{"formula": "InRhBa2", "sg": "Cm", "xc": "r²SCAN+rVV10", "magnetisation [T]": 0.034, "spin polarisation at Fermi level [%]": 11}
{"formula": "K2C3O5N4", "sg": "P21/c", "xc": "r2SCAN", "formation energy [eV per atom]": -0.53}
{"formula": "CdLaNaCl6", "sg": "P-31c", "xc": "r²SCAN+rVV10", "computed band gap [eV]": 4.88}
{"formula": "ScCa4Se5", "sg": "I4/mmm", "xc": "r²SCAN+rVV10", "nearest neighbours (Sc–Se) [Å]": 2.77, "nearest neighbours (Ca–Se) [Å]": 2.85}
{"formula": "monoclinic FePO4", "sg": "P21/c", "xc": "r²SCAN+U", "energy above hull [meV/atom]": 11, "density [g/cm³]": 3.01, "lab value": "density 3.049 g/cm³ (γ, crystal structure)"}
{"formula": "MnBr2", "sg": "P-3m1", "case": "at 300 K", "xc": "r²SCAN+U+rVV10", "cubic forces at classical thermal displacements percent of harmonic": 22, "four phonon percent of heat carrying phonons scattering": 9, "tunnelling percent of conductivity": 3}
{"formula": "Ag2ClI", "sg": "I-42d", "xc": "PET-OMAD-S (machine-learned potential)", "shear modulus (Hill average) [GPa]": 3.91, "Young's modulus (Hill average) [GPa]": 11.30, "elastic constant C11 [GPa]": 36.55, "elastic constant C12 [GPa]": 32.68, "elastic constant C13 [GPa]": 34.03, "elastic constant C33 [GPa]": 39.20}
{"formula": "Ba4As2O(001) on a Zr3GeO8(001) substrate", "xc": "r²SCAN+rVV10 with HSE06 band edges", "valence offset (film less substrate) [eV]": 4.30, "conduction offset (film less substrate) [eV]": -0.28}
{"formula": "HfCs2O3", "sg": "Cmcm", "xc": "HSE06", "computed least direct gap [eV]": 5.45, "computed band gap with spin-orbit coupling [eV]": 5.41}
{"formula": "cadmium(II) selenide", "sg": "P3121", "xc": "HSE06", "computed band gap [eV]": 1.24, "lab value": "CdSe (hexagonal, point group 6mm): band gap 1.67 eV (single crystal, 298 K, direct)"}
{"formula": "CdMgTeS", "sg": "Pm", "xc": "r2SCAN", "highest zone-centre vibration of the computed cell [cm⁻¹]": 334.4, "energy of mixing from MgCdTe2 and MgCdS2 in the Pm structure [meV/atom]": 17.30}
{"formula": "gold monocyanide", "sg": "P6mm", "xc": "rev-vdW-DF2", "computed band gap [eV]": 1.06}
{"formula": "scheelite gadolinium orthoniobate", "xc": "r2SCAN", "remark": "elastically unstable", "elastic constant (C11) [GPa]": 243, "elastic constant (C12) [GPa]": 129, "elastic constant (C13) [GPa]": 73.4, "elastic constant (C33) [GPa]": 205, "elastic constant (C44) [GPa]": 38.0, "elastic constant (C66) [GPa]": 12.5}
{"formula": "Cu2K2GeS4", "sg": "P2/c", "case": "holes in the valence band", "xc": "r²SCAN+SOC", "highest power factor over relaxation time (600 K) [×10¹⁰ W/(m K² s)]": 18}
{"formula": "IrYb6O12", "sg": "R-3", "xc": "r2SCAN", "computed band gap [eV]": 0.46}
{"formula": "Y12Ge5S28", "sg": "P1", "xc": "r2SCAN", "electron effective mass [electron masses]": 2.70}
{"formula": "CuP3O8", "sg": "C2/m", "case": "negative charge carriers (e⁻)", "xc": "r²SCAN+SOC", "Seebeck coefficient at 300 K (doping 1e+18 per cm³) [μV/K]": -441, "Seebeck coefficient at 300 K (doping 1e+19 per cm³) [μV/K]": -248, "Seebeck coefficient at 300 K (doping 1e+20 per cm³) [μV/K]": -89, "Seebeck coefficient at 300 K (doping 1e+21 per cm³) [μV/K]": -37}
{"formula": "Cd2CaP2", "sg": "P-3m1", "xc": "r2SCAN", "static dielectric constant": 20.2}
{"formula": "Ga4SrO7", "sg": "Pmn21", "case": "temp. 300 K", "xc": "r2SCAN", "lattice thermal conductivity [W/(m K)]": 1.2, "isotopically pure lattice thermal conductivity [W/(m K)]": 1.2, "lattice thermal conductivity in 100 nm grains [W/(m K)]": 1.1, "lattice thermal diffusivity [mm²/s]": 0.53, "isochoric heat capacity [MJ/(m³ K)]": 2.21, "heat capacity weighted anharmonic linewidth percent of frequency": 4.3}
{"formula": "VMo3S6Se2", "sg": "P-6m2", "case": "neutral molybdenum antisite on the sulfur site (site 2 of 3), 36-atom cell, chemical potentials of the pure elements", "xc": "HSE06", "remark": "doubtful: it includes the strain energy of another functional's geometry", "formation energy [eV]": 4.90}
{"formula": "fluorite calcium difluoride", "case": "vacancy–sodium defect pair (V_Ca–Na_Ca)", "xc": "HSE06", "net spin moment (charge -2) [μB]": 1}
{"formula": "Ru3Er2Ge5", "sg": "Ibam", "xc": "r2SCAN", "nearest neighbours (Ru–Ge) [Å]": 2.39, "nearest neighbours (Er–Ge) [Å]": 2.97}
{"formula": "GaTeCl", "sg": "Pnnm", "case": "interstitial chlorine, in the growth environment that most promotes this defect", "xc": "r²SCAN+rVV10 with HSE06 band edges", "formation energy with Fermi level in mid gap [eV]": 1.49}
{"formula": "AuPtV6", "sg": "Pm-3", "xc": "r2SCAN", "field gradient Vzz (V) [×10²¹ V/m²]": 0.89, "field gradient's asymmetry (V)": 0.79, "quadrupole coupling size (V) [MHz]": 1.11, "highest NQR line (V) [MHz]": 0.223}